Calculated properties

Task: estimate the GGA-PBEsol result for Ga2NP (space group R3m, No. 160).
Answer: D(E) averaged from about 0.2 eV below to about 0.2 eV above EF 0.079 states/eV per atom, shear modulus (VRH average) 56.89 GPa, aggregate Young's modulus Y (VRH) 145.8 GPa, elastic constant C11 185.7 GPa, elastic constant C12 73.19 GPa and elastic constant C13 60.02 GPa

Q: What does DFT-LDA give for YZn5 (space group P6/mmm, No. 191)?
A: The D(E) averaged from about 0.2 eV below to about 0.2 eV above EF is 0.325 states/eV per atom.

Q: What does GGA-PBEsol give for YPd2Sn (space group Fm-3m, No. 225)?
A: The D(E) averaged from about 0.2 eV below to about 0.2 eV above EF is 0.515 states/eV per atom and the avg. Fermi velocity vF is 5.129 10⁵ m/s.

Task: estimate the r2SCAN meta-GGA result for TiAl (space group I41/amd).
Answer: D(E) averaged from about 0.2 eV below to about 0.2 eV above EF 0.481 states/eV per atom, avg. Fermi velocity vF 3.380 10⁵ m/s, free-carrier plasma energy averaged over all directions 2.881 eV, intraband plasma energy for polarisation parallel to the basal plane 2.748 eV, c-axis unscreened plasma energy 3.131 eV and mean ρ0 × λ over crystal directions 22.73 10⁻¹⁶ Ω m²

Task: estimate the r2SCAN meta-GGA result for Ti2TaRu3 (space group P4/mmm) (remark: doubtful).
Answer: D(E) averaged from about 0.2 eV below to about 0.2 eV above EF 0.492 states/eV per atom

Q: What does r2SCAN meta-GGA give for Mg3N (space group P6_322, No. 182)?
A: The D(E) averaged from about 0.2 eV below to about 0.2 eV above EF is 0.391 states/eV per atom.

Q: What does GGA-PBEsol give for L10 AuCu (space group P4/mmm)?
A: The D(E) averaged from about 0.2 eV below to about 0.2 eV above EF is 0.311 states/eV per atom, the avg. Fermi velocity vF is 10.82 10⁵ m/s, the free-carrier plasma energy averaged over all directions is 8.364 eV, the intraband plasma energy for polarisation parallel to the basal plane is 8.353 eV, the c-axis unscreened plasma energy is 8.388 eV and the mean ρ0 × λ over crystal directions is 8.027 10⁻¹⁶ Ω m².

Task: estimate the GGA-PBEsol result for TiMo (space group Pm-3m, No. 221).
Answer: D(E) averaged from about 0.2 eV below to about 0.2 eV above EF 1.675 states/eV per atom, avg. Fermi velocity vF 4.299 10⁵ m/s, free-carrier plasma energy averaged over all directions 8.641 eV and mean ρ0 × λ over crystal directions 3.654 10⁻¹⁶ Ω m²

Q: What does DFT-LDA give for HfNbTiN3 (space group I4mm, No. 107) (in the unit cell of HfZrTiN3)?
A: The D(E) averaged from about 0.2 eV below to about 0.2 eV above EF is 0.358 states/eV per atom.

Q: What does GGA-PBEsol give for fluorite-type PtAl2 (space group Fm-3m)?
A: The D(E) averaged from about 0.2 eV below to about 0.2 eV above EF is 0.390 states/eV per atom, the avg. Fermi velocity vF is 9.981 10⁵ m/s, the free-carrier plasma energy averaged over all directions is 7.969 eV and the mean ρ0 × λ over crystal directions is 8.218 10⁻¹⁶ Ω m².

Task: estimate the BLYP result for NaTaAs2 (space group R-3m, No. 166).
Answer: D(E) averaged from about 0.2 eV below to about 0.2 eV above EF 0.354 states/eV per atom and avg. Fermi velocity vF 5.023 10⁵ m/s

Task: estimate the r2SCAN meta-GGA result for Sc2BSi2 (space group I4/mmm).
Answer: D(E) averaged from about 0.2 eV below to about 0.2 eV above EF 0.472 states/eV per atom

Q: What does rev-vdW-DF2 give for TiRhAl2 (space group P3m1, No. 156) (in the unit cell of TiAgAl2)?
A: The D(E) averaged from about 0.2 eV below to about 0.2 eV above EF is 0.884 states/eV per atom and the avg. Fermi velocity vF is 2.561 10⁵ m/s.

Q: What does GGA-PBEsol give for TaNbWC3 (space group I4mm, No. 107)?
A: The D(E) averaged from about 0.2 eV below to about 0.2 eV above EF is 0.385 states/eV per atom.

Q: What does rev-vdW-DF2 give for an ultrathin sheet of GeSb2S4 (bilayer, one layer rotated by 180°, S directly above Ge)?
A: The D(E) averaged from about 0.2 eV below to about 0.2 eV above EF is 0.127 states/eV per atom and the adhesion energy between the two layers is 0.318 J m-2.

Q: What does PBEsol+SOC give for WRu2 (space group I4/mmm, No. 139)?
A: The D(E) averaged from about 0.2 eV below to about 0.2 eV above EF is 1.229 states/eV per atom and the avg. Fermi velocity vF is 4.065 10⁵ m/s.

Task: estimate the GGA-PBEsol result for platinum (space group Fm-3m, No. 225) (pressurized to 1.5 GPa).
Answer: D(E) averaged from about 0.2 eV below to about 0.2 eV above EF 1.783 states/eV per atom, avg. Fermi velocity vF 4.369 10⁵ m/s, free-carrier plasma energy averaged over all directions 8.934 eV and mean ρ0 × λ over crystal directions 3.439 10⁻¹⁶ Ω m²
Measurements on Pt (Fm-3m) at ambient pressure find a plasma energy of 6.6 eV (300 K, infrared Drude fit).

Task: estimate the GGA-PBE result for AlB2-type TiB2 (space group P6/mmm) (+1.2% uniaxial strain along [1-100]).
Answer: D(E) averaged from about 0.2 eV below to about 0.2 eV above EF 0.123 states/eV per atom

Q: What does r2SCAN meta-GGA give for WNbSSe3 (space group P3m1)?
A: The D(E) averaged from about 0.2 eV below to about 0.2 eV above EF is 0.506 states/eV per atom.

Q: What does GGA-PBEsol give for Ti2CS (space group P6_3/mmc, No. 194) ((0001)-plane biaxial strain: +2%, cell clamped out of plane)?
A: The D(E) averaged from about 0.2 eV below to about 0.2 eV above EF is 0.268 states/eV per atom, the E(ε) − E(0) is 13.49 meV atom⁻¹ and the average in-plane stress (σxx + σyy)/2 (tensile > 0) is 8.461 GPa.

Task: estimate the DFT-LDA result for C15 SrIr2.
Answer: D(E) averaged from about 0.2 eV below to about 0.2 eV above EF 1.049 states/eV per atom

Task: estimate the r2SCAN meta-GGA result for ordered Hf0.25Zr0.5Ti0.25N (space group C2/m, No. 12).
Answer: D(E) averaged from about 0.2 eV below to about 0.2 eV above EF 0.365 states/eV per atom

Task: estimate the GGA-PBE result for Zr2HfN3 (space group P-3m1) (on the lattice of Zr2TiN3).
Answer: D(E) averaged from about 0.2 eV below to about 0.2 eV above EF 0.292 states/eV per atom

Task: estimate the GGA-PBEsol result for Li3Ga2 (space group R-3m, No. 166).
Answer: D(E) averaged from about 0.2 eV below to about 0.2 eV above EF 0.184 states/eV per atom, free-carrier plasma energy averaged over all directions 5.658 eV, intraband plasma energy for polarisation parallel to the basal plane 5.863 eV, c-axis unscreened plasma energy 5.225 eV, mean ρ0 × λ over crystal directions 15.31 10⁻¹⁶ Ω m² and (ρλ)_ab 14.27 10⁻¹⁶ Ω m²